Calculated properties

r2SCAN+rVV10 gives CaI$_{2}$(0001) [P$\bar{3}$m1] on KNdTe$_{2}$(0001) [R$\bar{3}$m] a separation work of 0.180 J m-2, a smallest cross-interface atomic separation of 3.73 Å and an interfacial dipole of 0.521 eV.